DFT results

crystal	symmetry	functional	reflectance (450 nm) [%]	reflectance (550 nm) [%]	reflectance (633 nm) [%]	reflectance (650 nm) [%]
ErIrGa	Pnma	DFT (r2SCAN)	50	52	52	53
orthorhombic Ca2ScZn3	Cmmm	DFT (r2SCAN)	51	46	51	52
orthorhombic AlTiZn6	Cmmm	DFT (r2SCAN)	60	62	64	64
tetragonal Co9Ta2V	P4/mmm	DFT (r2SCAN)	65	63	63	63
orthorhombic ordered Mg7Ga0.5Al0.5	Amm2	DFT (r2SCAN)	90	89	89	89
orthorhombic GaLaPt	Pnma	DFT (r2SCAN)	45	46	51	53
tetragonal Ag3La2	I4/mmm	DFT (r2SCAN)	49	55	58	58
tetragonal CuGa6La	P4/mmm	DFT (r2SCAN)	60	59	57	58
CuZn2GeSe4	I-42m	DFT (r2SCAN)	26	22	26	25
tetragonal Al4Ba2SiZn3	P-4m2	DFT (r2SCAN)	58	55	56	55
orthorhombic B2CoW2	Immm	DFT (r2SCAN)	51	54	54	54
Sr2Pt2ZnAl	Ibam	DFT (r2SCAN)	45	63	63	63
orthorhombic InPd5	Cmmm	DFT (r2SCAN)	57	62	66	66
Ta2Nb5Au	I4/mmm	DFT (r2SCAN)	53	63	67	67
tetragonal HfPd2Sc	P4/mmm	DFT (r2SCAN)	21	47	62	64
NdCu2Ge2	I4/mmm	DFT (r2SCAN)	50	47	52	53
tetragonal CuLa2Pt4Si3	P-4m2	DFT (r2SCAN)	46	45	48	48
rhombohedral AuHf2P	R-3m	DFT (r2SCAN)	43	50	57	58
TiNiB	Cmcm	DFT (r2SCAN)	53	53	51	51
tetragonal AgMnPd2	P4/mmm	DFT (r2SCAN)	61	60	57	57
cubic Ni3Sc	Pm-3m	DFT (r2SCAN)	58	61	63	63
LiPdPt6	Fm-3m	DFT (r2SCAN)	70	77	78	78
hexagonal Bi2PdSn6	P-62m	r2SCAN+rVV10	75	76	77	76
orthorhombic Cu2PtZn8	Imm2	DFT (r2SCAN)	63	63	63	64